Computed values

Calculations on BaSr2(PO4)2 (space group R-3m, No. 166) with HSE06 yield a magnetic moment of 0.00 μB/formula unit.